Simulation summary

r2SCAN+rVV10 shifted to the HSE06 gap gives BaPuS3 (space group Pnma) a real part of the refractive index for E ∥ a at 589 nm of 3.67, a refractive index along the b axis at 589 nm of 3.48 and a refractive index n$_{c}$ at 589 nm of 3.16.